Calculated properties

- Mg2 N3 Nb1 [C2/c], Ti replacing Nb (Ti_{Nb}): r2SCAN with HSE06 band edges (remark: further charges may be stable) number of unpaired electrons in the 0 charge state 1, number of unpaired electrons in the -1 charge state 0.00
- Al1 La1 Si2 (112̄0) [P3̄m1], d_slab = 4.2 Å: BEEF-vdW (remark: doubtful: it includes the strain energy of another functional's geometry) surface formation energy 1.03 J m⁻²
- Ba1 K1 O6 Ta2 [P4/mmm]: r2SCAN volumetric mass density 7.96 g/cm³, decomposition energy ΔEd (compound minus competing phases) 2 meV/atom, cohesion energy 6.65 eV/atom, density of states at the Fermi level 0.18 per eV per atom
- As1 Ga2 In3 Sb4 [R3m], +0.5% biaxial strain parallel to (0001): PET-OMAD-S (machine-learned potential) energy relative to the unstrained structure 0.426 meV/atom, average in-plane stress (σxx + σyy)/2 (tensile > 0) 0.441 GPa
- FePd4Au [Pmmm], spins 90° spiral: LDA total magnetic moment per atom 0.00 μB/atom
- La2 Rh2 Y1 [P4/mbm]: r2SCAN L* (CIELAB colour) 80, a* coordinate in CIELAB color space 0.00, yellowness (b*) -1, CIELAB chroma C* 1
- Mg2 Zr1 [I4/mmm]: r2SCAN average volume per atom 22.3 Å³/atom
- Ag3 Pd5 [C2/m], ordered C2/m structure with 54% unlike-atom pairs: HSE06 (remark: doubtful: it includes the strain energy of another functional's geometry) total energy with respect to the Imm2-ordered phase 0.166 meV/atom
- B2 Ba1 F2 O6 Zn3 [P3̄], for T = 300 K: r2SCAN lattice thermal conductivity 2.2 W m-1 K-1, isotope-pure lattice thermal conductivity (LTC) 2.2 W m-1 K-1, κph with boundary scattering for 100 nm grains 1.8 W m-1 K-1, thermal diffusivity α (lattice only) 0.83 mm²/s, isochoric heat capacity Cv 2.61 MJ/(m³ K), anharmonic phonon linewidth as a percentage of phonon frequency (weighted by heat capacity) 3.6
- Na5NpO6 [C2/m]: r2SCAN+SOC (remark: The undoped crystal's own electrons and holes change the coefficient by 10 μV/K or more up to 10¹⁹ per cm³ at 900 K, and the second set's often at heavier doping and lower temperature too. Those values hang on the gap, and on giving electrons and holes the same relaxation time. r2SCAN usually makes a gap too narrow. HSE06 gives these bands a gap of 2.94 eV; The holes are so heavy that they may hop rather than move in bands, which the calculation assumes) 600 K thermoelectric power (TEP) without doping 1077 μV/K, 900 K thermoelectric power (TEP) without doping 747 μV/K
- CaRhPN [P4/nmm]: r2SCAN ε2 at 3 eV excluding the intraband (Drude) term 5.5, ε2 at 5 eV excluding the intraband (Drude) term 7.4
- Hf5 Te4 [I4/m], Sn replacing Hf (Sn_{Hf}) (13-fold site), substituted fraction x = 1/15: SevenNet-0 (machine-learned potential) substitution energy 1.18 eV
- Mo2 Nb1 [Cmmm]: mBEEF electronic density of states near the Fermi level (within about 0.2 eV) 0.519 states/eV per atom
- niobium diphosphide (NbP₂) [C2/m], holes: r2SCAN+SOC (remark: The undoped crystal's own electrons and holes change the coefficient by 10 μV/K or more up to 10²⁰ per cm³ at 300 K, up to 10²¹ at 600 K and up to 10²¹ at 900 K, and the second set's often at heavier doping and lower temperature too. Those values, of which some even have their sign reversed, hang on the overlap, and on giving electrons and holes the same relaxation time. r2SCAN can close a real gap. HSE06 gives these bands no gap) thermoelectric power (TEP) at 600 K with doping of 1e+18 per cubic centimetre 14 μV/K, thermoelectric power (TEP) at 600 K with doping of 1e+19 per cubic centimetre 17 μV/K, thermoelectric power (TEP) at 600 K with doping of 1e+20 per cubic centimetre 38 μV/K, thermoelectric power (TEP) at 600 K with doping of 1e+21 per cubic centimetre 58 μV/K
- Ge1 Nb2 O6 [Cc]: r2SCAN oxygen 2p occupation number per atom 4.8, occupied O 2p band center relative to the valence band maximum -3.61 eV
- monoclinic strontium monoaluminate, neutral O vacancy (V_{O}), Wyckoff position 2a at (0.34, 0.5, 0.33), O-rich limit: r2SCAN unrelaxed defect formation energy 6.77 eV, change in total magnetization 0.0 μ_B